Simulation summary

r²SCAN+U+rVV10 predicts that Mo3O3Cl11 (Cm) has a volumetric mass density of 2.88 g/cm3 and a formation energy ΔEcp relative to the most competing phases of 43 meV atom⁻¹. r²SCAN+D4 gives (C2H4O2)2(Cl2) (P-1) a volumetric mass density of 1.52 g/cm3 and a formation energy ΔEcp relative to the most competing phases of 315 meV atom⁻¹. When PbTe (Fm-3m) is measured, the density is 8.16 g/cm³ (given as specific gravity) and the cohesive energy is 465 kJ/mol, or 2.41 eV per atom (heats of formation). r²SCAN+rVV10 predicts that rock-salt PbTe (Fm-3m) has a volumetric mass density of 8.14 g/cm3, a formation energy ΔEcp relative to the most competing phases of -283 meV atom⁻¹ and a cohesive energy per atom of 3.29 eV per atom. r2SCAN gives wurtzite GeSi a volumetric mass density of 3.93 g/cm3, a formation energy ΔEcp relative to the most competing phases of 28 meV atom⁻¹ and a cohesive energy per atom of 4.25 eV per atom. r²SCAN+U predicts that Li5CuFe2O8 (P2) has a volumetric mass density of 4.11 g/cm3 and a formation energy ΔEcp relative to the most competing phases of 35 meV atom⁻¹. Experimentally, NaBH4 (face-centred cubic, Fm-3m) has a density of 1.074 g/cm³. r2SCAN predicts that sodium tetrahydroborate (NaBH4) (R3m) has a volumetric mass density of 1.05 g/cm3, a formation energy ΔEcp relative to the most competing phases of 19 meV atom⁻¹ and a cohesive energy per atom of 3.13 eV per atom. r2SCAN predicts that Nb2CN (Pmmn) has a volumetric mass density of 7.96 g/cm3, a formation energy ΔEcp relative to the most competing phases of 87 meV atom⁻¹, a cohesive energy per atom of 7.22 eV per atom and an electronic density of states at the Fermi level N(EF) of 0.37 per eV per atom. PBE predicts that Pb2VO2F5 (P-1) has a volumetric mass density of 6.44 g/cm3, a formation energy ΔEcp relative to the most competing phases of 3 meV atom⁻¹ and a cohesive energy per atom of 4.74 eV per atom. Measurements on Ca3As2 (phase not stated) find a density of 3.031 g/cm³ (298 K). r²SCAN+rVV10 predicts that calcium arsenide (Ca3As2) (R-3c) has a volumetric mass density of 2.92 g/cm3, a formation energy ΔEcp relative to the most competing phases of 62 meV atom⁻¹ and a cohesive energy per atom of 3.87 eV per atom. r²SCAN+rVV10 gives Cu3I2Cl (P-3m1) a volumetric mass density of 5.59 g/cm3, a formation energy ΔEcp relative to the most competing phases of 62 meV atom⁻¹ and a cohesive energy per atom of 3.05 eV per atom. r²SCAN+rVV10 gives K2AgPBr6 (R-3) a volumetric mass density of 3.97 g/cm3, a formation energy ΔEcp relative to the most competing phases of 47 meV atom⁻¹ and a cohesive energy per atom of 2.74 eV per atom. r2SCAN gives RbHg4 (Cmmm) a volumetric mass density of 8.65 g/cm3, a formation energy ΔEcp relative to the most competing phases of 69 meV atom⁻¹, a cohesive energy per atom of 0.68 eV per atom and an electronic density of states at the Fermi level N(EF) of 0.35 per eV per atom. r2SCAN gives La3P2S (I4/mmm) a volumetric mass density of 5.22 g/cm3, a formation energy ΔEcp relative to the most competing phases of 14 meV atom⁻¹, a cohesive energy per atom of 5.66 eV per atom and an electronic density of states at the Fermi level N(EF) of 0.31 per eV per atom. r2SCAN gives Heusler ScNi2In a volumetric mass density of 7.65 g/cm3, a formation energy ΔEcp relative to the most competing phases of 0 meV atom⁻¹, a cohesive energy per atom of 4.39 eV per atom and an electronic density of states at the Fermi level N(EF) of 0.58 per eV per atom. r²SCAN+U gives Li11V2O4F9 (R-3m) a volumetric mass density of 3.17 g/cm3 and a formation energy ΔEcp relative to the most competing phases of 4 meV atom⁻¹. r²SCAN+rVV10 gives RbTl2SbF6 (P1) a volumetric mass density of 6.11 g/cm3 and a cohesive energy per atom of 3.75 eV per atom.